1. orthorhombic BiCuO2 (Immm): r2SCAN meta-GGA energy per atom referenced to the Pma2 structure -180.2 meV per atom